Simulation summary

Formula	Space group	System	Method	Mean atomic volume [A^3/atom]
Sc2NiIr4PtB2	P4/mbm	no spin	DFT-r2SCAN	13.3